Computed values

Within DFT-r2SCAN, Zr2Ru3Sb2 in R3m is found to have a B_0 of 180 GPa.